Simulation summary

La2Pd4Sb3As in P-4m2 by HSE06 => theoretical band gap 0.00 eV
Pd₄₀CoMg₈Sb₇ in #139 by r2SCAN => energy of formation -0.45 eV/atom
Zn₅Ba₃ in #194 by r2SCAN => reflectance (450 nm) 42 %, reflectance (550 nm) 55 %, reflectance (633 nm) 63 %, reflectance (650 nm) 65 %
Li5SbS in P4/mmm by r2SCAN => energy above hull 56 meV/atom, cohesive energy 2.93 eV/atom, density 2.66 g/cm³, formation energy with spin-orbit coupling -1.015 eV/atom
Sn₂Zn₃Ir₂ in #194 by r2SCAN => interband ε2 (3 eV) 12, interband ε2 (5 eV) 8.2
CaAgSn in P-6m2 by r2SCAN => energy of formation -0.56 eV/atom
C₁₇H₂₀F₂N₄O₃S in #1 by r2SCAN+rVV10 => distance to the next valence band 0.63 eV
VHfTe₄ in #10 by r2SCAN+rVV10 => field gradient Vzz (Hf) -13.9 ×10²¹ V/m², field gradient's asymmetry (Hf) 0.37, quadrupole coupling size (Hf) 1132 MHz, highest NQR line (Hf) 239 MHz, field gradient Vzz (V) 3.32 ×10²¹ V/m², field gradient's asymmetry (V) 0.81